{"formula": "C13H14MnNO3", "sg": "C2", "xc": "hybrid DFT (HSE06)", "calculated direct band gap [eV]": 5.09, "calculated SOC-corrected band gap [eV]": 5.07}
{"formula": "SbTeCl", "sg": "P6_3mc", "xc": "hybrid DFT (HSE06)", "calculated direct band gap [eV]": 1.47, "calculated SOC-corrected band gap [eV]": 1.17, "calculated Eg^dir (with SOC) [eV]": 1.22}
{"formula": "Tl2LaNpS4", "sg": "P2/m", "xc": "hybrid DFT (HSE06)", "calculated direct band gap [eV]": 2.05}
{"formula": "HfZr2N4", "sg": "Pnma", "xc": "hybrid DFT (HSE06)", "calculated direct band gap [eV]": 1.18}
{"formula": "SrCo2Fe(PO4)3", "sg": "Imma", "xc": "hybrid DFT (HSE06)", "calculated direct band gap [eV]": 2.66}
{"formula": "CuFeI2Cl2", "sg": "P1", "xc": "r2SCAN+U+rVV10", "calculated direct band gap [eV]": 0.94, "calculated SOC-corrected band gap [eV]": 0.86}
{"formula": "Sr4OI6", "sg": "P6_3mc", "xc": "hybrid DFT (HSE06)", "calculated direct band gap [eV]": 4.78, "calculated SOC-corrected band gap [eV]": 4.57, "calculated Eg^dir (with SOC) [eV]": 4.57}
{"formula": "Sr2ZnRhO5", "sg": "Cmc2_1", "xc": "DFT (r2SCAN)", "calculated direct band gap [eV]": 0.27}
{"formula": "Ba2AuF6", "sg": "Cmce", "xc": "hybrid DFT (HSE06)", "calculated direct band gap [eV]": 4.22, "calculated SOC-corrected band gap [eV]": 2.61}
{"formula": "C4H6K2MoO11", "sg": "P2_1", "xc": "hybrid DFT (HSE06)", "calculated direct band gap [eV]": 4.53, "calculated SOC-corrected band gap [eV]": 4.51}
{"formula": "Cu2CdGeS4", "sg": "I-42m", "xc": "hybrid DFT (HSE06)", "calculated direct band gap [eV]": 1.60, "calculated SOC-corrected band gap [eV]": 1.59, "lab value": "Cu2CdGeS4 (orthorhombic, Pmn21): band gap = 2.05 eV; Cu2CdGeS4 (wurtz-stannite, Pmn21): band gap = 2.0 eV (300 K, average or recommended value)"}
{"formula": "AgCuCdSiSe4", "sg": "I-4", "xc": "hybrid DFT (HSE06)", "calculated direct band gap [eV]": 1.72, "calculated SOC-corrected band gap [eV]": 1.67}